Calculations on cubic TaMo3 (Fm-3m, #225) with PET-OMAD-S (machine-learned potential) yield a cell volume V (Z = 4) of 252.8 Å³ and a volume per atom of 15.80 Å³.
With GFN1-xTB (tight binding), we obtain for monoclinic GaAl3As4 (Cc, #9) a cell volume V of 711.7 Å³ and a number of formula units Z of 4.
Calculations on fluorite thorium oxide with HSE06 hybrid DFT yield a volume of the conventional unit cell of 173.9 Å³, a number of atoms in the cell of 12 and a volume per atom of 14.49 Å³.
With r2SCAN meta-GGA, we obtain for trigonal Al2NP (P3m1, #156) a conventional cell volume (4 atoms) of 59.77 Å³.
Calculations on triclinic Cs7Li2Si2O8 (P-1, #2) with DFT (PBE) yield a unit cell volume of 665.6 Å³ and a number of atoms in the cell of 19.
Calculations on rhombohedral ordered Sn0.4Ge0.6 (R3m, #160) with r²SCAN+SOC yield a unit cell volume (hexagonal axes) of 828.5 Å³ and a number of atoms in the cell of 30.
Calculations on orthorhombic MnFe2PtNi8 (Pmmm, #47) with DFT-LDA yield a volume of the conventional unit cell (Z = 1) of 129.4 Å³.
Calculations on rhombohedral Sc2AsTe (R-3m, #166) with DFT (PBEsol) yield a volume of the unit cell (hexagonal axes, Z = 3) of 264.9 Å³.
With r2SCAN meta-GGA, we obtain for B2 RuGa a unit cell volume of 26.96 Å³ and a number of atoms in the cell of 2.
Calculations on chalcopyrite silver gallium ditelluride with r²SCAN+D4 yield a conventional cell volume (Z = 4) of 484.3 Å³ and a volume per atom of 30.27 Å³.
Calculations on tetragonal Pb4SeSTe2 (P4/mmm, #123) with PET-MAD-S 1.6 (machine-learned potential) yield a unit cell volume of 254.4 Å³, a number of atoms in the cell of 8 and a volume per atom of 31.81 Å³.
Calculations on Sn4GeS3Te2 (R3m) with DFT (PBE) yield a unit-cell volume (hexagonal axes) of 814.8 Å³ and a number of formula units Z of 3.
Calculations on trigonal In4Ga4Sb3As5 (P3m1, #156) with MACE-MPA-0 (machine-learned potential) yield a conventional cell volume (16 atoms) of 466.2 Å³.
With PBE+D3, we obtain for trinickel diborate kotoite (remark: D3 may have made this false) a conventional cell volume (22 atoms) of 200.6 Å³ and a volume per atom of 9.120 Å³.
With PET-OMat-S (machine-learned potential), we obtain for PdNiSi2 (P21/m) a cell volume V of 109.2 Å³ and a number of atoms in the cell of 8.
With r²SCAN+U, we obtain for TiO2 (I4/mmm) a unit cell volume of 285.8 Å³, a number of formula units Z of 8 and a volume per atom of 11.91 Å³.
With r²SCAN+rVV10, we obtain for orthorhombic Li2(OH)Cl (lithium hydroxychloride) (Pmma, #51) a unit cell volume (Z = 2) of 111.3 Å³ and a volume per atom of 11.13 Å³.
With r2SCAN meta-GGA, we obtain for tetragonal Ba2Fe2OSe2H2 (I4/mmm, #139) a cell volume (18 atoms) of 341.2 Å³.
Calculations on monoclinic HfZrN2O (Cm, #8) with MACE-MPA-0 (machine-learned potential) yield a unit-cell volume of 368.1 Å³, a number of atoms in the cell of 30 and a volume per atom of 12.27 Å³.
Calculations on tetragonal CsRbMg2Sb2 (P4mm, #99) with PET-MAD-S 1.6 (machine-learned potential) yield a conventional cell volume (6 atoms) of 211.2 Å³ and a volume per atom of 35.20 Å³.
Calculations on TiMoN (P4/nmm) with r²SCAN+SOC yield a volume of the conventional unit cell (6 atoms) of 70.73 Å³.
With DFT (PBEsol), we obtain for Li2MnCoP2 (P-4m2) a unit cell volume (Z = 1) of 79.01 Å³.
Calculations on hexagonal V5Si3B (P63/mcm, #193) with r2SCAN meta-GGA yield a unit-cell volume of 214.0 Å³ and a number of formula units Z of 2.
Calculations on orthorhombic Mg2ZnCdPt2O8 (Imm2, #44) with SevenNet-l3i5 (machine-learned potential) yield a cell volume (28 atoms) of 337.9 Å³.